DFT results

PET-OMat-S (machine-learned potential) run on cubic Mn2OsSi (space group F-43m) (remark: not the ground state) finished: unit cell volume = 195.4 Å³, number of atoms in the cell = 16
AM05 run on L12 Mg3In (space group Pm-3m) finished: cell volume V (4 atoms) = 89.36 Å³
PET-MAD-S 1.6 (machine-learned potential) run on AlGa5P6 (space group Cm) finished: unit cell volume = 486.9 Å³, number of atoms in the cell = 24, volume per atom = 20.29 Å³
DFT (PBEsol) run on tetragonal Cu2Mn2AsPb (space group P4mm) finished: cell volume V = 95.66 Å³, number of formula units Z = 1
DFT (PBE) run on monoclinic InAlAsSb (space group Pm) finished: volume of the unit cell = 237.8 Å³, number of formula units Z = 2
MACE-MPA-0 (machine-learned potential) run on monoclinic InAl3O6 (space group Cm) finished: unit cell volume = 214.6 Å³, number of formula units Z = 2
r2SCAN meta-GGA run on LaAg2Si2 (space group I4/mmm) finished: unit cell volume (10 atoms) = 197.6 Å³
DFT (PBEsol) run on orthorhombic Hf2ZrTi2N5 (space group Imm2) finished: unit cell volume = 213.7 Å³, number of formula units Z = 2, volume per atom = 10.69 Å³
r²SCAN+D4 run on NbSCl3 (space group Cm) finished: conventional cell volume = 254.8 Å³, number of atoms in the cell = 10, volume per atom = 25.48 Å³
HSE06+D3 run on cubic Ag2WO4 (remark: D3 may have made this false) finished: unit cell volume (56 atoms) = 805.3 Å³
r²SCAN+rVV10 run on orthorhombic Sr2Fe2O5 (space group Pbam) finished: unit cell volume = 228.2 Å³, number of atoms in the cell = 18, volume per atom = 12.68 Å³
SevenNet-0 (machine-learned potential) run on orthorhombic Ti4TaCN4 (space group Imm2) finished: unit cell volume (20 atoms) = 198.8 Å³
RPBE run on fluorite-type PtSn2 finished: unit-cell volume (12 atoms) = 286.5 Å³
r2SCAN meta-GGA run on TaNbO5 (space group Pnma) finished: unit cell volume = 389.5 Å³, number of atoms in the cell = 28
DFT (PBE) run on orthorhombic La3B2N4 (space group Immm) finished: cell volume (18 atoms) = 257.6 Å³
r2SCAN meta-GGA run on orthorhombic CuAuIn (space group Imma) finished: conventional cell volume (12 atoms) = 208.4 Å³
r2SCAN meta-GGA run on HfTiAu2 (space group C2/m) finished: conventional cell volume = 290.1 Å³, number of formula units Z = 4
DFT (PBEsol) run on FeSi-type RuSi (space group P213) finished: cell volume (8 atoms) = 103.2 Å³
r2SCAN meta-GGA run on orthorhombic Mg2Cd3Pb4 (space group Cmme) finished: unit cell volume (36 atoms) = 929.9 Å³
DFT (PBEsol) run on rh-In2O3 finished: cell volume (hexagonal axes) = 383.7 Å³, number of formula units Z = 6
r2SCAN meta-GGA run on hexagonal Mn2Co3Si (space group P63/mmc) finished: volume of the unit cell = 145.7 Å³, number of formula units Z = 2
r2SCAN meta-GGA run on MnAmS3 (space group Pnma) finished: cell volume (Z = 4) = 381.6 Å³
r2SCAN meta-GGA run on Os2FeSi (space group Fm-3m) finished: cell volume V = 206.4 Å³, number of atoms in the cell = 16
DFT (PBE) run on trigonal Sr3ZnNb2O9 (space group P-3m1) finished: unit-cell volume (15 atoms) = 199.2 Å³